Calculated properties

We ran r2SCAN+rVV10 on C2/m BiS2(10-1) on I-42d MgSiAs2(001) and found that its minimum distance across the interface d_min is 2.16 Å.

When CsSn (No. 218) is calculated with r2SCAN, the 1D u_rms(Cs) at 298 K is 0.203 Å and the 1D u_rms(Sn) at 298 K is 0.178 Å.

We ran MGGAC on MnCu5P (No. 123) and found that its density of states within about 0.2 eV of the Fermi energy is 0.368 states/eV per atom, its spin polarization near the Fermi level is -10.45 % and its largest atomic spin magnetic moment is 4.164 Bohr magnetons.

When K2B2ZrO6 (R-3m) is calculated with PBEsol, the calculated bandgap is 3.53 eV.

When RbMoSbO6 (No. 46) is calculated with DD-RSH-CAM with spin-orbit coupling, the calculated bandgap is 5.39 eV.

When In3Al2AsSb4 (No. 44) is calculated with SevenNet-0 (machine-learned potential), the formation energy per atom is -0.17 eV per atom.

We ran r2SCAN + SOC on SrBiMnFeO6 (No. 146) and found that its orbital contribution to the Bi magnetic moment with spins oriented along the c axis is -0.003 Bohr magnetons and its orbital magnetic moment of bismuth with spins along the a axis is -0.004 Bohr magnetons.

We ran r2SCAN + SOC on Fe2NiB (No. 82) and found that its spin-only magnetisation is 1.67 T.

When Al3PAs2 (No. 36) is calculated with PBEsol, the formation energy per atom is -0.48 eV per atom.

When a Cd–Li defect pair (Cd_Ga–Li_i) in GaN is calculated with HSE06, the ε(1+/0) − Ev is 0.01 eV and the Ec − ε(1+/0) is 3.18 eV.

We ran r2SCAN with HSE06 band edges on S at the O position in Au2(Se2O5)(SeO3)2 (No. 15) (8f site at (0.1, 0.01, 0.5), in equilibrium with the host's decomposition products) and found that its formation energy E_f of the defect with charge +2 for a Fermi level at the top of the valence band is 2.47 eV and its formation energy E_f of the defect with charge 0 for a Fermi level at the top of the valence band is 4.98 eV.

We ran r2SCAN on MnP-type PtGe (calculated at 600 K) and found that its median phonon MFP for thermal transport is 7.5 nm, its median speed of heat-carrying phonons is 1.7 km s⁻¹ and its κ-weighted median phonon relaxation time is 3.8 ps.

We ran HSE06 on n-type carriers in DyBi2O4Cl (No. 123) and found that its thermopower at 300 K for a doping level of 1e+18 cm⁻³ is -336 μV K⁻¹, its thermopower at 300 K for a doping level of 1e+19 cm⁻³ is -153 μV K⁻¹ and its thermopower at 300 K for a doping level of 1e+20 cm⁻³ is -43 μV K⁻¹.

When Hf2Ti2N3 (No. 12) is calculated with r2SCAN, the 5d-projected local density of states at the Fermi level per eV per hafnium atom is 0.39, the 3d-projected local density of states at the Fermi level per eV per titanium atom is 0.86 and the 2p-projected local density of states at the Fermi level per eV per nitrogen atom is 0.11.

When CsAlCl4 (Pnma) is calculated with r2SCAN+rVV10, the main component Vzz of the EFG tensor at Cs is -3.58 ×10²¹ V/m², the ηQ(Cs) is 0.01, the Cs quadrupolar coupling magnitude is 0.297 MHz, the highest ν_NQR(Cs) is 0.064 MHz, the main component Vzz of the EFG tensor at Al is -0.33 ×10²¹ V/m² and the ηQ(Al) is 0.56.

We ran r2SCAN on YPtAuGa2 (P4/nmm) and found that its cell volume per atom is 19.0 Å^3/atom.

We ran r2SCAN on Na2HfSe3 (No. 12) and found that its hole effective mass along the a axis is 0.43 m₀, its hole eff. mass (b direction) is 0.66 m₀ and its out-of-plane hole effective mass (⊥ ab) is 4.4 m₀.

When amorphous As44Ge22Se34 is calculated with r2SCAN+rVV10 (remark: a learned potential made the glass), the density is 4.58 g/cm3.

When n-type carriers in 6-MnP4 is calculated with r2SCAN + SOC (remark: The undoped crystal's own electrons and holes change the coefficient by 10 μV/K or more up to 10¹⁸ per cm³ at 600 K and up to 10²⁰ at 900 K, and the second set's often at heavier doping and lower temperature too. Those values, of which some even have their sign reversed, hang on the gap, and on giving electrons and holes the same relaxation time. r2SCAN usually makes a gap too narrow), the thermopower at 600 K for a doping level of 1e+18 cm⁻³ is -422 μV K⁻¹, the thermopower at 600 K for a doping level of 1e+19 cm⁻³ is -522 μV K⁻¹, the thermopower at 600 K for a doping level of 1e+20 cm⁻³ is -330 μV K⁻¹ and the thermopower at 600 K for a doping level of 1e+21 cm⁻³ is -139 μV K⁻¹.

When NaScW2O8 (No. 82) is calculated with PBEsol, the lowest Γ-point phonon frequency excluding acoustic modes (imaginary reported as negative) is 78.20 cm^-1, the average high-frequency dielectric constant is 4.668, the direction-averaged n(0) is 2.161 and the birefringence (ne − no) is -0.007.

We ran r2SCAN+D3(BJ) on an ultrathin sheet of C3NH5I (fixed C3NH5Br cell) and found that its calculated bandgap is 3.84 eV.

When Rb3TeO4F (No. 215) is calculated with r2SCAN, the formation energy per atom is -1.80 eV per atom.

We ran r2SCAN+rVV10 on C13H9BrN2O2 (No. 4) and found that its E_hull is 339 meV atom⁻¹, its cohesive energy (E_coh) is 5.17 eV per atom and its density is 1.86 g/cm3.

We ran PBEsol on the (11-20) surface of InGaAl3P5 (No. 160) (slab thickness = 3.9 Å) and found that its surface EA is 3.82 eV.

When the (001) surface of NbCuTe2 (No. 11) (slab thickness = 13.8 Å) is calculated with r2SCAN, the surface formation energy is 0.54 J/m2.

When RuAl2 (No. 139) (calculated at 600 K) is calculated with r2SCAN, the median phonon MFP for thermal transport is 12 nm, the median speed of heat-carrying phonons is 3.6 km s⁻¹ and the κ-weighted median phonon relaxation time is 3.3 ps.

We ran HSE06 on Na5Nd4Si4O16F (No. 82) (remark: 4f levels left out) and found that its calculated min. direct gap is 6.36 eV.

When Fe2RuZn3 (No. 123) (fixed Fe2RuAl3 cell) is calculated with PBEsol+DMFT, the largest lasting magnetic moment of any d shell in the paramagnetic regime is 1.817 Bohr magnetons, the largest instantaneous d-shell magnetic moment is 2.267 Bohr magnetons and the mass enhancement factor is 3.681.

When HgZn2O3 (No. 43) is calculated with HSE06 (remark: doubtful: it includes the strain energy of another functional's geometry), the formation energy per atom is -1.03 eV per atom.

When ZnVO3 (No. 15) (start: r²SCAN+U) is calculated with G₀W₀@r2SCAN+U with spin-orbit coupling, the conduction-band-edge exchange splitting ΔEex (G₀W₀/r²SCAN+U, with SOC) is 0.59 eV.

We ran r2SCAN on CsBe2InF8 (No. 12) and found that its average atomic basin volume of cesium from Bader analysis is 36.7 Å^3, its average atomic basin volume of beryllium from Bader analysis is 1.3 Å^3, its average atomic basin volume of indium from Bader analysis is 11.0 Å^3 and its average atomic basin volume of fluorine from Bader analysis is 16.2 Å^3.

We ran r2SCAN on Ni21InB20 (Pm-3m) and found that its elastic constant C11 is 392 GPa, its elastic constant C12 is 147 GPa and its elastic constant C44 is 91.6 GPa.